Crystal  Space group  Functional  Unit cell volume (hexagonal axes) [Å³]  Number of formula units Z
ScInGa2O6  R3, rhombohedral  SevenNet-l3i5+D3(BJ) (machine-learned potential)  330.8  3